With DFT-PBEsol, we obtain for Ti2WRu3Si3 (Amm2) a unit-cell volume (18 atoms) of 250.6 Å³.
Calculations on LaRhGa4Si2 (P4/mmm) with PET-OMat-S (machine-learned potential) yield a cell volume (Z = 1) of 150.3 Å³.
With DFT-PBEsol, we obtain for PdSi (P213) a volume of the unit cell (Z = 4) of 112.6 Å³.
Calculations on tetragonal Au₄Si (I-42m, no. 121) with DFT (LDA) yield a volume of the conventional unit cell (Z = 2) of 172.3 Å³ and a volume per atom of 17.23 Å³.
Calculations on orthorhombic ScRhO₃ (Ibca, no. 73) with HSEsol yield a unit-cell volume (80 atoms) of 879.2 Å³.
Calculations on monoclinic InGaAlN₃ (Cm, no. 8) with PET-OMat-S+D3(BJ) (machine-learned potential) yield a unit cell volume (Z = 2) of 148.3 Å³ and a volume per atom of 12.36 Å³.
With revPBE, we obtain for Mn5Si3-type pentatitanium trisilicide a unit cell volume of 251.8 Å³, a number of formula units Z of 2 and a volume per atom of 15.74 Å³.
With PET-OMat-S (machine-learned potential), we obtain for monoclinic NiPdSi₂ (P2₁, no. 4) a unit cell volume of 104.2 Å³, a number of atoms in the cell of 8 and a volume per atom of 13.02 Å³.
With mBEEF, we obtain for trigonal TaMoSi₂C₄ (P3m1, no. 156) a unit cell volume (8 atoms) of 94.68 Å³.
With DFT-PBEsol, we obtain for tetragonal BaVN₂ (P4/nmm, no. 129) a unit cell volume of 117.8 Å³ and a number of formula units Z of 2.
Calculations on LiAlFe4Se8 (F-43m) with SevenNet-l3i5 (machine-learned potential) yield a unit-cell volume of 1084 Å³ and a number of atoms in the cell of 56.
Calculations on Cr3V2Si3 (Ibam) with DFT-PBE yield a unit cell volume (32 atoms) of 392.6 Å³ and a volume per atom of 12.27 Å³.